r2SCAN+rVV10 run on K₂Ti(OH)₆ [R-3, no. 148] finished: nearest neighbours (O–H) = 0.96 Å, nearest neighbours (Ti–O) = 1.98 Å, nearest neighbours (K–O) = 2.68 Å
HSE06 + SOC run on Cu2HgSiSeS3 [Cm] finished: undoped Seebeck coefficient with scattering by density of states (900 K) = -760 μV/K
r2SCANh run on HgW₂Se₂S₂ [P-3m1, no. 164] finished: volume = 21.4 Å³ per atom
r²SCAN run on La₅Si₂B₈ [P4/mbm, no. 127] finished: colour CIELAB (L*) = 73, colour CIELAB (a*) = -6, colour CIELAB (b*) = 6, colour CIELAB (C*) = 9
an optimally tuned hybrid (PBE-based) run on Nd₄TiSn₃O₁₄ [R-3m, no. 166] (remark: 4f levels left out) finished: calculated excess of the least direct gap over the band gap, by the optimally tuned hybrid = 0.00 eV, tuned share of exact exchange at short range = 23.5 %, spread of the Wannier function that it's tuned on = 1.21 Å²
a learned potential run on amorphous Si-Al-Ti-O-N (cation ratio Si:Al:Ti = 49:45:6, N/(N+O) = 0.36) finished: density = 2.849 g/cm³, number density = 83.003 atoms/nm³, mean coordination of the cations = 4.173
r2SCAN shifted to the HSE06 gap run on LiBa₂PuO₆ [Fm-3m, no. 225] finished: onset of direct absorption at 10 per μm = 3.46 eV, direct absorption at 589 nm = 0.00 per μm, efficiency of an ideal solar cell 0.5 μm thick by direct absorption = 2.0 %
r2SCAN+rVV10 run on Ca₂SnAs₂ [P4/mbm, no. 127] finished: resistivity times mean free path along worst axis = 29.8 ×10⁻¹⁶ Ω m²